DFT results

Bi2MnTiO6 (bismuth manganese titanium oxide) [R3] was studied in DFT (r2SCAN), where its cell volume per atom equals 13.1 Å^3/atom.